First-principles data

| formula | symmetry | system | method | remark | result |
|---|---|---|---|---|---|
| Hf2PtS2Se4 | Cm | +1% uniaxial strain parallel to [001] | r2SCAN+D3(BJ) | - | calculated smallest direct gap 1.224 eV |
| Mn3As2 | C2/m | - | r2SCAN+rVV10 | the magnetic order is undecided | net magnetic moment 0.78 μB per atom |